First-principles data

At the DFT-r2SCAN level, MgInCu3Ag (R3m) shows a unit cell volume (hexagonal axes, 18 atoms) of 278.8 Å³.
At the r²SCAN+rVV10 level, LiMg2CoAs2 (P-4m2) shows a unit cell volume (6 atoms) of 110.8 Å³.
According to DFT-PBEsol, Mg8SeTe7 (Pmm2) has a unit cell volume of 518.1 Å³, a number of formula units Z of 1 and a volume per atom of 32.38 Å³.
According to PET-OMAD-S (machine-learned potential), rock salt tantalum mononitride has a unit cell volume (Z = 4) of 83.70 Å³.
At the r²SCAN+rVV10 level, LaGd(NH2)6 (R-3) shows a unit cell volume (hexagonal axes) of 577.8 Å³ and a number of atoms in the cell of 60.
At the r²SCAN+U+rVV10 level, MnTeBr6 (R3) shows a unit cell volume (hexagonal axes) of 742.1 Å³ and a number of formula units Z of 3.
According to PBEsol+D3(BJ), AgCuIn2S4 (I-42m) has a unit cell volume of 348.2 Å³ and a number of formula units Z of 2.
According to DFT-HSE06, Sr(NO2)2 (Cm) has a unit cell volume (14 atoms) of 232.3 Å³ and a volume per atom of 16.59 Å³.